Calculated properties

crystal; symmetry; theory; remark; result
monoclinic ZnP3Cl2; P2; r²SCAN; -; "volume of the unit cell (Z = 4) 627.1 Å³; volume per atom 26.13 Å³"
cubic DyMgRhPb; F-43m; r²SCAN; -; unit cell volume (16 atoms) 319.0 Å³
monoclinic TiPtSTe3; Pm; HSE06+D3(BJ); -; "cell volume V 136.1 Å³; number of formula units Z 1"
hcp Na; -; GGA-PBEsol; doubtful; volume of the unit cell (2 atoms) 71.03 Å³
rhombohedral ordered Hg0.6Zn0.4Se; R3m; Stillinger-Weber (force field); -; "cell volume (hexagonal axes) 774.4 Å³; number of atoms in the cell 30"
Mo; Im-3m; MEAM (force field); -; unit cell volume (2 atoms) 31.15 Å³
Pd4Ag3; Immm; r²SCAN; -; "volume of the conventional unit cell (Z = 2) 221.6 Å³; volume per atom 15.83 Å³"
trigonal KLiZrF6; P312; HSE; -; unit-cell volume (9 atoms) 147.1 Å³